cubic CoCs2F6In (space group Fm-3m) was studied in PET-OMat-S (machine-learned potential), where its volume of the conventional unit cell (Z = 4) equals 712.7 Å³.
Within MACE-MPA-0+D3(BJ) (machine-learned potential), monoclinic Ce3O8Sn (space group C2/m) is found to have a unit cell volume of 308.1 Å³ and a number of atoms in the cell of 24.
monoclinic Al4SSe3 (space group Cm) was studied in rVV10, where its unit cell volume equals 397.3 Å³ and its number of formula units Z equals 2.
monoclinic F8Li5Ni (space group C2/m) was studied in PBE+U, where its unit cell volume equals 285.9 Å³ and its number of atoms in the cell equals 28.
orthorhombic LiMg2NaO8V2 (space group Amm2) was studied in PBE, where its unit cell volume equals 328.6 Å³, its number of formula units Z equals 2 and its volume per atom equals 11.74 Å³.
tetragonal AsCu2Tl (space group I-42d) was studied in r2SCAN+rVV10, where its conventional cell volume equals 335.0 Å³, its number of atoms in the cell equals 16 and its volume per atom equals 20.94 Å³.
Within HSE06, orthorhombic O48Pb15SrZr16 (space group Imm2) is found to have a unit-cell volume (Z = 2) of 2318 Å³ and a volume per atom of 14.49 Å³.
wurtzite CdSe (space group P63mc) was studied in LAK, where its cell volume (Z = 2) equals 121.7 Å³.
rhombohedral Ag3FSe (space group R3) was studied in PBEsol, where its unit cell volume (hexagonal axes, Z = 3) equals 291.0 Å³.
Within PBEsol, AgCdSeF (space group P4/nmm) is found to have a volume of the unit cell of 137.2 Å³, a number of atoms in the cell of 8 and a volume per atom of 17.15 Å³.
rhombohedral BrMg2P (space group R3m) was studied in SevenNet-l3i5+D3(BJ) (machine-learned potential), where its volume of the unit cell (hexagonal axes) equals 311.7 Å³ and its number of formula units Z equals 3.
monoclinic Ni3PtSb8 (space group P2/m) was studied in r²SCAN, where its cell volume V equals 262.2 Å³ and its number of formula units Z equals 1.
Within r²SCAN, tetragonal Ge2Li2Np (space group I4/mmm) is found to have a volume of the unit cell of 190.4 Å³ and a number of atoms in the cell of 10.
monoclinic CaCdS3Zn (space group Cm) was studied in PBEsol+U, where its unit cell volume equals 293.5 Å³, its number of formula units Z equals 2 and its volume per atom equals 24.46 Å³.
A15 trivanadium silicide (space group Pm-3n) was studied in PBE, where its unit cell volume (Z = 2) equals 104.7 Å³.
Within PET-OMat-S (machine-learned potential), BaSr2Ag4 (space group Immm) is found to have a unit-cell volume (14 atoms) of 443.5 Å³.
CaPdAu4 (space group F-43m) was studied in HISS, where its unit cell volume (Z = 4) equals 467.7 Å³.
Within optPBE-vdW, hexagonal CdMoN2 (space group P63/mmc) is found to have a unit cell volume (8 atoms) of 94.21 Å³.
tetragonal F9Fr5Pb2 (space group I4/mmm) was studied in r²SCAN, where its cell volume equals 843.5 Å³, its number of atoms in the cell equals 32 and its volume per atom equals 26.36 Å³.
rhombohedral B2NaNbO6 (space group R-3) was studied in N12, where its cell volume (hexagonal axes) equals 328.8 Å³, its number of formula units Z equals 3 and its volume per atom equals 10.96 Å³.
Within r2SCAN+D3(BJ), ZrV2C2 (space group Immm) is found to have a volume of the conventional unit cell (10 atoms) of 121.5 Å³.
La2CrO5 (space group Pnma) was studied in r2SCAN+U, where its cell volume V equals 483.8 Å³, its number of atoms in the cell equals 32 and its volume per atom equals 15.12 Å³.
monoclinic ordered Si0.25Ge0.75O2 (space group P2/m) was studied in r²SCAN, where its unit cell volume (12 atoms) equals 107.0 Å³.
Within r²SCAN, monoclinic Cu2Mg11O13 (space group C2/m) is found to have a volume of the unit cell of 486.7 Å³ and a number of formula units Z of 2.